Computed values

Within r2SCAN+rVV10, Ba2NiGe (R3m) is found to have an energy of exfoliation of 33.8 meV/Å^2, an exfoliation energy E_exf of 135 meV/atom, a monolayer DOS at EF of 0.41 per eV per atom, a monolayer work function of 2.74 eV and a net magnetic moment of the monolayer of 0.16 μB per formula unit.

Within MS-B86bl, TiMnRuAl (F-43m) (remark: doubtful: it includes the strain energy of another functional's geometry) is found to have an enthalpy of formation of -0.55 eV per atom.

Within r²SCAN, MgIrPdAl (F-43m) is found to have a mean Mg Bader volume of 4.8 Å^3, a mean Ir Bader volume of 26.4 Å^3, a mean Pd Bader volume of 20.1 Å^3 and a mean Al Bader volume of 5.8 Å^3.

Within LDA, RbNaIrF6 (P312) is found to have an enthalpy of formation of -2.38 eV per atom.

Within r²SCAN, YAgO2 (P63/mmc) is found to have a cell volume per atom of 16.5 A^3/atom.

C9H8N4 (P42/n) was studied in r2SCAN+rVV10, where its B0 equals 11 GPa.

Within r²SCAN, V15CuC8 (Cm) is found to have a mass per unit volume of 5.95 g/cm³, a formation energy with respect to competing phases of 104 meV/atom, a cohesive energy Ec of 6.07 eV per atom and a N(EF) of 0.43 per eV per atom.

Pd4GaBi5 (C2/m) was studied in r²SCAN, where its ε2^inter(0.5 eV) equals 74, its ε2^inter(0.75 eV) equals 51, its ε2^inter(1 eV) equals 43, its ε2^inter(1.25 eV) equals 35, its ε2^inter(1.5 eV) equals 30 and its ε2^inter(2 eV) equals 23.

Within r2SCAN+U, Zn2MnTeO6 (C2/c) is found to have a root-mean-square displacement of Zn along one axis at 0 K of 0.042 Å, a root-mean-square displacement of Mn along one axis at 0 K of 0.045 Å, a root-mean-square displacement of Te along one axis at 0 K of 0.029 Å and a root-mean-square displacement of O along one axis at 0 K of 0.055 Å.

Li8GeO6 (P63cm) (at 600 K) was studied in r²SCAN, where its median MFP of heat-carrying phonons equals 14 nm, its median vg (heat carriers) equals 4.4 km/s and its median heat-carrier lifetime equals 3.2 ps.

Within r²SCAN, CaNiTa2N4 (Cmcm) is found to have a mean imaginary dielectric constant ε₂ due to interband transitions at wavelengths of 800 to 2500 nm of 12.

La2Au6Sn (P-3m1) was studied in r²SCAN, where its lightness in the CIE L*a*b* color space equals 82, its CIELAB a* (+ red, − green) equals -2, its CIELAB yellow-blue coordinate b* equals 6 and its CIELAB chroma C* equals 6.

Within PET-OMat-S (machine-learned potential), C16 Zr2Ni (I4/mcm) (remark: without LO-TO splitting) is found to have a highest Γ-point phonon frequency of 206 cm^-1.

Within LDA, YAlCO (P63mc) is found to have a conduction-band effective mass of 0.45 m0.

AgMoF6 (P-1) was studied in GW (G0W0@r2SCAN), where its energy separation between the spin-up and spin-down valence band maxima equals 1.29 eV, its separation of the spin-resolved conduction band edges Ec↑ and Ec↓ equals 0.42 eV, its QP weight at the VBM equals 0.70 and its Z_CBM equals 0.69.

InGe2Te3 (Immm) (+3% biaxial strain in the (001) plane, other dimensions held) was studied in r²SCAN, where its D(E) averaged from about 0.2 eV below to about 0.2 eV above EF equals 0.357 states/eV per atom, its energy relative to the unstrained structure equals 17.17 meV/atom and its average in-plane stress (σxx + σyy)/2 (tensile > 0) equals 3.085 GPa.

Within r²SCAN, Mn in dilute solid solution in WFeB (Pnma) (remark: it replaces Fe) is found to have a ΔH_sol at saturation of 0.08 eV, a volume change of the host lattice of 0.4 Å³ per solute atom and an impurity magnetic moment of 1.9 μB.

Within r2SCAN+rVV10, RbLiAgBr3 (P21/m) is found to have a ΔE(VB1–VB2) of 0.01 eV.

NbFe2B (Cmcm) was studied in r2SCAN + spin-orbit coupling, where its Nb orbital magnetic moment (spin quantization axis along a) equals -0.005 μB and its mL(Nb) with spins along the c direction equals 0.000 μB.

Within r²SCAN, Zr2MnAg (P4/mmm) is found to have a minimum Zr–Mn interatomic distance of 2.91 Å and a minimum Zr–Ag interatomic distance of 3.06 Å.

Li11Nb12O36 (P1) was studied in r²SCAN, where its valence band effective density of states Nv at 300 K equals 1.6e+20 per cm³, its VB1–VB2 splitting in the spin channel of the VBM equals 0.09 eV and its energy distance to the opposite-spin VBM equals 0.13 eV.

Within PBEsol, Pd2Sn3 (P-3m1) (on the lattice of Pd2In3) is found to have a D(E) averaged from about 0.2 eV below to about 0.2 eV above EF of 0.451 states/eV per atom.

Bi2NiMnO6 (P21/c) was studied in r2SCAN+U and HSE06, where its maximum polar LO phonon wavenumber equals 628 cm^-1.

Zr4ZnAlN2 (P-6m2) was studied in r²SCAN, where its resistivity–mean free path product along the worst axis equals 30.5 ×10⁻¹⁶ Ω m².